formula & symmetry & theory & result \\
\hline
Ba2SrCa & P4mm & r2SCAN meta-GGA & cell volume (4 atoms) 228.5 Å³ \\
InAsS4 & I-4 & r2SCAN+rVV10 & cell volume (12 atoms) 303.5 Å³ \\
La2Ni4CoSi3 & P-4m2 & DFT (PBEsol) & cell volume (Z = 1) 155.7 Å³ \\
Sr2ZrRuO6 & I4/m & MACE-MPA-0 (machine-learned potential) & cell volume 269.6 Å³; number of formula units Z 2 \\
GeSSe & Cc & DFT (PBE) & cell volume (Z = 4) 329.2 Å³ \\
β-LiPb & - & r2SCAN meta-GGA & cell volume 44.28 Å³; number of atoms in the cell 2; volume per atom 22.14 Å³ \\
InGe & P4/mmm & HISS & cell volume (Z = 1) 44.34 Å³ \\
Au & Im-3m & LAK & cell volume (2 atoms) 38.69 Å³ \\
Al4BAs3Sb2 & R3m & r2SCAN+D3(BJ)-ATM & cell volume (hexagonal axes, 30 atoms) 702.7 Å³ \\
B2 TiPt & - & WC & cell volume (Z = 1) 31.15 Å³; volume per atom 15.58 Å³ \\
Hf6InSb2 & P-62m & r2SCAN meta-GGA & cell volume (Z = 1) 198.0 Å³ \\
arsenic triselenide & C2/m & PET-OMat-S+D3(BJ) (machine-learned potential) & cell volume 466.2 Å³; number of formula units Z 4 \\